With HSE06, we obtain for CaThN₂ (space group R3̄m) a unit cell volume (hexagonal axes, 12 atoms) of 200.5 Å³.

With LDA, we obtain for Li4FeAs2 (space group Immm) a unit cell volume of 290.9 Å³ and a number of formula units Z of 2.

With SOGGA11, we obtain for SnCd₃Se₄ (space group I4/mmm) a unit cell volume (Z = 2) of 378.1 Å³.

With r2SCAN, we obtain for RbPuO3 (space group Pm-3m) a unit cell volume (Z = 1) of 78.85 Å³.

With PBEsol, we obtain for Ta₂Nb₃Au (space group Cmmm) a unit cell volume of 208.6 Å³, a number of formula units Z of 2 and a volume per atom of 17.38 Å³.

Calculations on cubic perovskite strontium ferrate(IV) (space group Pm3̄m) with r2SCAN+U yield a unit cell volume of 57.05 Å³ and a number of formula units Z of 1.

Calculations on A15 V₃Sn with BEEF-vdW yield a unit cell volume of 122.5 Å³, a number of atoms in the cell of 8 and a volume per atom of 15.31 Å³.

Calculations on bismuth indate (space group Pbam) with r2SCAN yield a unit cell volume (40 atoms) of 572.0 Å³.

With PBE, we obtain for ordered AlP₀.₆As₀.₄ (space group I4̄m2) a unit cell volume of 437.8 Å³ and a number of atoms in the cell of 20.

Calculations on Ag₂TeCl₆ (space group R3̄) with HSE06+D3(BJ) yield a unit cell volume (hexagonal axes, 27 atoms) of 664.9 Å³.

With r2SCAN+rVV10, we obtain for K2(BH4)Cl (space group P-4m2) a unit cell volume of 131.0 Å³ and a number of formula units Z of 1.

With PET-OMAD-S+D3(BJ) (machine-learned potential), we obtain for CaAg₂Te₂ (space group P3̄m1) a unit cell volume of 125.2 Å³ and a number of atoms in the cell of 5.

With r2SCAN+rVV10, we obtain for Nb₂WZn (space group P4/mmm) a unit cell volume (Z = 1) of 65.30 Å³.

With PBEsol, we obtain for NaHgSe (space group C2/m) a unit cell volume (Z = 4) of 329.5 Å³.

Calculations on NbMoSe4 (space group P-6m2) with GFN1-xTB (tight binding) yield a unit cell volume of 112.7 Å³ and a number of formula units Z of 1.

With r2SCAN, we obtain for SrMg₅Sn₂O (space group Cm) a unit cell volume (18 atoms) of 388.3 Å³.

Calculations on ZrNbMo2S8 (space group P-6m2) with GFN1-xTB (tight binding) (remark: doubtful: it relaxed to a cell whose proportions differ from the given one's by over 8%) yield a unit cell volume (12 atoms) of 220.6 Å³ and a volume per atom of 18.38 Å³.

Calculations on BeCu₂SiSe₄ (space group Amm2) with PBEsol yield a unit cell volume (Z = 2) of 310.0 Å³.

With PET-OMAD-S (machine-learned potential), we obtain for Al₂GaN₃ (space group R3) a unit cell volume (hexagonal axes, 36 atoms) of 387.9 Å³.

With MEAM (force field), we obtain for Cu3Au-type PtCu₃ a unit cell volume (4 atoms) of 50.87 Å³.

With PBEsol, we obtain for Co₃AlSi₅ (space group C2/c) a unit cell volume of 461.6 Å³ and a number of atoms in the cell of 36.

With r2SCAN, we obtain for TiRuAl₂Si₂ (space group F222) a unit cell volume (24 atoms) of 335.0 Å³.

Calculations on ScTc₂ (space group I4/mmm) with r2SCAN yield a unit cell volume (6 atoms) of 96.12 Å³.

Calculations on ZrRu2Nb2N5 (space group Imm2) with PBEsol yield a unit cell volume (Z = 2) of 206.0 Å³.

With r2SCAN+rVV10, we obtain for Ra2InSb2F (space group P212121) a unit cell volume of 803.0 Å³ and a number of formula units Z of 4.

With r2SCAN+rVV10, we obtain for HfSSe (space group P21/m) a unit cell volume (Z = 2) of 143.4 Å³ and a volume per atom of 23.90 Å³.

With PBE+D3(BJ), we obtain for β-GaS (space group P63/mmc) a unit cell volume (8 atoms) of 172.5 Å³.

Calculations on RbSrPdF₆ (space group Imma) with r2SCAN yield a unit cell volume (Z = 4) of 627.5 Å³.

Calculations on Cs₂LiAl₃F₁₂ (space group R3̄m) with r2SCAN0 yield a unit cell volume (hexagonal axes) of 723.6 Å³ and a number of formula units Z of 3.

Calculations on Ba₂CoIr (space group R3m) with r2SCAN+rVV10 yield a unit cell volume (hexagonal axes) of 395.0 Å³ and a number of formula units Z of 3.

With PBEsol, we obtain for GaAl₂BN₄ (space group R3m) a unit cell volume (hexagonal axes, 24 atoms) of 229.8 Å³.

With r2SCAN, we obtain for AgBi3 (space group Cmmm) a unit cell volume (Z = 2) of 228.8 Å³.